PBE predicts that Ge1 O6 Si1 W1 (P2) has a unit cell volume of 148.1 Å³, a number of formula units Z of 1 and a volume per atom of 16.46 Å³. r2SCAN gives baddeleyite-type NbON (P21/c) a conventional cell volume (12 atoms) of 128.6 Å³. PET-OMAD-S (machine-learned potential) predicts that Al1 Ga1 In1 P3 (P3m1) has a cell volume of 131.6 Å³ and a number of formula units Z of 1. r²SCAN+rVV10 predicts that C1 Ni6 Zn2 (Fm-3m) has a unit-cell volume (Z = 4) of 373.5 Å³. PET-OMat (a learned potential that was trained on PBE), at its own relaxed structure and not DFT's predicts that 1T-zirconium(IV) sulfide (P-3m1) has a unit cell volume of 76.05 Å³ and a number of formula units Z of 1. PBEsol gives Cd2 S5 Se1 Zn4 (P3m1) a volume of the unit cell (Z = 1) of 258.2 Å³. PET-OMat-S (machine-learned potential) gives Al1 B3 N3 P1 (Cm) a conventional cell volume of 278.5 Å³ and a number of formula units Z of 4. HISS predicts that FeCo4PdPt5Cu (Pm) (remark: doubtful: the cell isn't fully relaxed) has a cell volume V (12 atoms) of 169.8 Å³. PET-OMat (a learned potential that was trained on PBE), at its own relaxed structure and not DFT's predicts that Ir1 Sn1 Zr1 (P-62c) has a unit cell volume of 350.8 Å³, a number of atoms in the cell of 18 and a volume per atom of 19.49 Å³. PET-OMat-S (machine-learned potential) predicts that Al1 As1 Bi3 Ga2 In1 (Cm) has a conventional cell volume of 519.6 Å³ and a number of formula units Z of 2. PET-OMat-S+D3(BJ) (machine-learned potential) predicts that As2 Cl12 Cs4 Mn1 (R-3m) has a volume of the unit cell (hexagonal axes, Z = 3) of 1674 Å³. r²SCAN+U gives CoSbO4 (P-421m) a unit cell volume (12 atoms) of 129.6 Å³. r²SCAN+rVV10 gives Mg1 Mn2 N2 (C2/m) a cell volume of 107.0 Å³ and a number of formula units Z of 2. PET-OMAD-S (machine-learned potential) predicts that C1 Hf2 (P-3m1) has a volume of the conventional unit cell (Z = 1) of 48.51 Å³. r2SCAN gives KAcO2 (R-3m) a unit cell volume (hexagonal axes, Z = 3) of 241.9 Å³. HSE06 predicts that Ni1 Ti1 V3 Zr1 (R3m) has a unit-cell volume (hexagonal axes) of 266.4 Å³ and a number of atoms in the cell of 18.